Simulation summary

According to DFT-PBEsol, the lanthanum titanium bismuth oxide LaTiBiO<sub>6</sub> (space group P312) has a mean electron effective mass of 0.58 m_e. At the DFT (r2SCAN) level, the W-Rh compound WRh<sub>2</sub> (space group Pnma) shows a plasma frequency of 3.57 eV, a rms Fermi velocity of 3.64 ×10⁵ m/s, a resistivity times mean free path of 16.6 ×10⁻¹⁶ Ω m², a lowest plasma frequency of 3.28 eV, a highest plasma frequency of 4.11 eV and a resistivity times mean free path along best axis of 13.2 ×10⁻¹⁶ Ω m². At the PET-MAD-S 1.6 (machine-learned potential) level, F3 Na3 O3 W1 (space group R3) (remark: without LO-TO splitting) shows a highest zone-center phonon frequency of 914 cm-1. According to DFT (r2SCAN), La3In5O12 (space group Ia-3d) has a mean on site force constant (La) of 167 N/m, a mean on site force constant (In) of 287 N/m and a mean on site force constant (O) of 166 N/m. According to HSE06+SOC, holes in Sr2SnTe3 (space group Immm) has a highest power factor over relaxation time (300 K) of 49 ×10¹⁰ W/(m K² s), a highest power factor over relaxation time (600 K) of 71 ×10¹⁰ W/(m K² s) and a highest power factor over relaxation time (900 K) of 80 ×10¹⁰ W/(m K² s). At the DFT (r2SCAN) level, ordered Ga<sub>0.25</sub>Al<sub>0.75</sub>Sb<sub>0.75</sub>As<sub>0.25</sub> (space group Pmm2) (+0.75% biaxial strain in the (100) plane) shows a lowest optical phonon at the zone centre (negative if imaginary) of 65.45 cm⁻¹. At the r2SCAN+SOC level, the Ta-Al compound Ta<sub>2</sub>Al (space group Fmmm) (on the lattice of Mo2Al) shows a density of states within about 0.2 eV of the Fermi level of 0.717 states/eV per atom and a mean Fermi velocity of 4.530 10⁵ m/s. At the hybrid DFT (HSE06) level, the Ge 3d5/2 XPS peak of Ge1 Li2 S4 Sr1 (space group I-42m) shows a binding energy from the valence band top of 28.99 eV.